When Ca6FeN5 [R3c] is calculated with r2SCAN meta-GGA, the free path beyond which half of the heat is carried at 300 K by the Boltzmann equation in r2SCAN is 7.9 nm and the share of the heat-carrying phonons' scattering that is by four-phonon collisions at 300 K by the Boltzmann equation in r2SCAN is 8.0 %. We ran r2SCAN meta-GGA on ScZr2AlC [P4/mmm] and found that its volume is 18.3 Å³/atom. We ran r2SCAN+D3(BJ) on CsCl-type PbS (at 6 GPa) (remark: doubtful) and found that its density of states within about 0.2 eV of the Fermi level is 0.320 states/eV per atom. We ran HSE06 with spin–orbit coupling on the interface of InAlAs (In content 6.25%) with In0.0625Al0.9375As0.5P0.5 (substrate: GaAs(001)) and found that its electron barrier from the first layer into the second is -0.187 eV, its hole barrier from the first layer into the second is 0.225 eV, its computed first layer's gap is 1.923 eV and its computed second layer's gap is 1.961 eV. We ran r2SCAN+U on MnNb2O6 [C2/m] and found that its hole mass (at 18° from the normal to the ab plane) is 7.0 m_e and its hole mass (along b) is 8.2 m_e. When Mg15Fe [P-6m2] is calculated with r2SCAN meta-GGA, the energy of formation is 0.07 eV/atom. We ran HSE06 hybrid DFT on karrooite (MgTi2O5) and found that its computed smallest direct gap is 4.488 eV. In experiments on MgTi2O5 (Cmcm), the band gap is 3.4 eV (pseudobrookite). We ran r2SCAN and r2SCAN+rVV10 on Cd2SnSiAs4 [I-4] and found that its highest polar longitudinal frequency is 385 cm-1. We ran r2SCAN+rVV10 with HSE06 band edges on GaF3(11-20) on a BaGeO3(001) substrate and found that its valence offset (film less substrate) is -3.10 eV and its conduction offset (film less substrate) is -0.84 eV. We ran r2SCAN meta-GGA on Sc4RhPd2Ag [R-3m] and found that its shear modulus is 42.6 GPa, its Young's modulus is 114 GPa, its Poisson ratio is 0.34, its density is 6.94 g/cm³, its hydrostatic bulk modulus is 116 GPa and its universal anisotropy index is 0.03. When Mo5Pt [Cmmm] (on the lattice of V5Pt) is calculated with HSE06 hybrid DFT, the lowest optical phonon at the zone centre (negative if imaginary) is -107.8 cm⁻¹. When FrTl5Cl6 [C2/m] is calculated with r2SCAN+rVV10, the energy of formation is -1.34 eV/atom.